{"compound": "AlS (aluminium monosulfide)", "space_group": "Pnnm", "method": "r2SCAN shifted to the HSE06 gap", "real part of the refractive index for E ∥ a at 589 nm": 2.42, "index of refraction for b-polarized light (589 nm)": 2.44, "real part of the refractive index for E ∥ c at 589 nm": 2.45}
{"compound": "CrSi", "space_group": "P213", "system": "-3% uniaxial strain along [110]", "method": "r²SCAN", "DOS within ~0.2 eV of EF [states/eV per atom]": 0.969, "strain-induced change in total energy [meV per atom]": 12.04, "axial stress under uniaxial loading (tensile positive) [GPa]": -10.84}
{"compound": "SrPd2SnSi", "space_group": "P4/nmm", "method": "r²SCAN", "Eliashberg coupling constant λ": 0.67, "Σλ_ν/λ for the three lowest phonon branches (ν = 1–3) [%]": 42, "SC transition temperature (Tc) [K]": 2.2, "superconducting critical temperature Tc (anisotropic calculation) [K]": 3.0, "Tc (McMillan) [K]": 2.5, "Tc^AD [K]": 2.6}
{"compound": "CaPb2Br6", "space_group": "R-3m", "method": "r2SCAN+rVV10", "formation energy per atom [eV/atom]": -1.4}
{"compound": "BeSe (beryllium selenide)", "system": "freestanding sheet", "method": "HSE", "electron affinity (EA) [eV]": 2.4}
{"compound": "Na2MgSnSe4", "space_group": "I-4", "system": "at 1 GPa", "method": "GGA-PBEsol", "remark": "doubtful: it relaxed to a cell whose proportions differ from the given one's by over 8%", "lowest zone-centre optic mode frequency (negative when imaginary) [cm-1]": 50.62}
{"compound": "TlIrCl6", "space_group": "R-3m", "method": "r2SCAN+rVV10", "average atomic basin volume of thallium from Bader analysis [Å^3]": 21.8, "average atomic basin volume of iridium from Bader analysis [Å^3]": 14.5, "average atomic basin volume of chlorine from Bader analysis [Å^3]": 30.7}
{"compound": "VGe2 (vanadium digermanide)", "space_group": "I4/mcm", "method": "r²SCAN", "atomic volume [Å3/atom]": 16}
{"compound": "rutile-type calcium dibromide", "method": "HSE", "lattice parameter a [Å]": 6.835, "unit-cell edge length c [Å]": 4.393, "theoretical density [g/cm^3]": 3.235, "mean NN distance [Å]": 2.907, "lab value": "CaBr2 (Pnnm): density 3.38 g/cm³ (298 K)"}
{"compound": "InSb0.125P0.875/GaSb interface, strained to GaSb (110)", "method": "HSE06 + SOC", "conduction band offset (GaSb relative to InSb0.125P0.875) [eV]": 0.687, "valence band offset (InSb0.125P0.875 relative to GaSb) [eV]": -0.683, "calculated band gap Eg of InSb0.125P0.875 [eV]": 0.589, "calculated band gap Eg of GaSb [eV]": 0.593}
{"compound": "AuGaO2", "space_group": "R-3m", "system": "at 15 GPa", "method": "r2SCAN-L", "atomic volume [Å3/atom]": 11}
{"compound": "Ba2Y2O5", "space_group": "C2/m", "method": "r²SCAN", "theoretical density [g/cm^3]": 5.66, "formation energy ΔEcp relative to the most competing phases [meV per atom]": 56, "cohesive energy [eV/atom]": 6.29}
{"compound": "SrCaMo2O8", "space_group": "I-4m2", "method": "HSE", "electronic dielectric constant": 3.02, "real part of the refractive index": 1.74, "optical birefringence": 0.086, "sub-bandgap reflectance": 0.072, "electronic contribution to the polarizability [Å³ per formula unit]": 18.2}
{"compound": "Rb4Fe2O5", "space_group": "C2/c", "method": "HSE", "calculated Eg [eV]": 3.8}
{"compound": "Rh3CoAl4", "space_group": "P4/mmm", "system": "Pb on the Al site (8-fold site), 1 in 16", "method": "MS1", "remark": "doubtful", "net spin magnetic moment per cell [Bohr magnetons]": 3.727}
{"compound": "amorphous IGTO (Sn:In:Ga = 63:21:16)", "method": "r2SCAN with HSE06's shift", "remark": "a learned potential made the glass", "refractive index at 633 nm": 2.082}
{"compound": "FrTl2Cl3", "space_group": "I4/mmm", "method": "r2SCAN + SOC", "VB spin splitting [meV]": 0.00, "valence-band linear Rashba/Dresselhaus spin-splitting coefficient [eV Å]": 0.00, "energy separation of the spin-split conduction bands [meV]": 0.00, "linear spin-splitting coefficient of the conduction band [eV Å]": 0.00}
{"compound": "Pb3Zn3V2PoO14", "space_group": "P321", "method": "r²SCAN", "formation energy per atom [eV/atom]": -1.7}
{"compound": "TiTaSn4", "space_group": "I4/mcm", "system": "Nb on the Ti site, 1 in 4", "method": "GGA-PBEsol", "substitution energy [eV]": 0.5}
{"compound": "PbHg3SeTe3", "space_group": "R3m", "method": "r²SCAN", "theoretical density [g/cm^3]": 7.203, "mean NN distance [Å]": 2.825, "lattice parameter a [Å]": 4.581, "unit-cell edge length c [Å]": 48.37, "average distance from the Pb site to its 4 nearest neighbors [Å]": 3.157}
{"compound": "MoPt9Cu2", "space_group": "P4/mmm", "method": "r²SCAN", "density of states at the Fermi energy [per eV per atom]": 0.97}
{"compound": "FrRa2Zn2F9", "space_group": "R3m", "method": "r²SCAN", "Zn 3d electron count per atom (filled states)": 10, "occupied Zn 3d band centre relative to the VBM [eV]": -2.96, "F 2p electron count per atom (filled states)": 5.8, "occupied F 2p band centre relative to the VBM [eV]": -1.98}
{"compound": "Cs2CuI2Cl4", "space_group": "I4/mmm", "method": "r2SCAN+rVV10 shifted to the HSE06 gap", "calculated absorption threshold measured from the band-gap energy [eV]": 0.45, "direct optical absorption onset E_onset at 10 μm⁻¹ [eV]": 2.91, "direct absorption coefficient at 589 nm [per μm]": 0.22, "ideal solar cell efficiency η (thickness L = 0.5 μm, direct absorption) [%]": 14.1}
{"compound": "α-quartz GeO2", "space_group": "P3121", "system": "Hf on Ge's site next to interstitial H", "method": "HSE", "remark": "the host may rearrange around Hf_Ge–H_i(-1); the host may rearrange around H_i(-1)", "Eb ((Hf(Ge)-H(i))′ formed from Hf(Ge)^× + H(i)′, positive means attraction) [eV]": 0.60}